First-principles data

## Cr (chromium metal) (No. 229)
PBE0 results
site-resolved spin magnetic moment of Cr: 3.18 μ_B
observed: ordered moment 0.4 μB (bcc, for Cr, approximate value)

## Cr3Si (trichromium silicide) (No. 223)
r2SCAN+D3 results
site-resolved spin magnetic moment of Cr: 0.73 μ_B